Compound & Symmetry & Theory & Minimum optical phonon frequency ω_min at the Γ point (imaginary modes negative) [1/cm] \\
\hline
SrPtSn2Ge & I4mm & HSE06 & 74.21 \\
HfTi2Pt4Sb4 & I-42m & PBEsol & 85.91 \\
ScY2Ga2N5 & R3m & HSE06 & 22.74 \\
ordered Ga₂.₅Al₀.₅NP₂ & P3m1, trigonal & PET-MAD-S 1.6 (machine-learned potential) & 54.67 \\